We ran r2SCAN meta-GGA on a LiMg₃Pd₈Sn₄(221) slab [Pm3̄m, #221] and found that its specific surface energy is 1.10 J/m².
We ran r2SCAN meta-GGA on the (100) surface of orthorhombic SrSnO3 [Pnma] (ending in O over SrSnO) and found that its specific surface energy is 1.44 J/m².